Computed values

Formula, Method, Computed Eg(In2Se3-tet) [eV], Computed Eg(phosphorene) [eV]
phosphorene/In2Se3-tet bilayer, HSE06 with r²SCAN's spin-orbit shift, 1.50, 1.55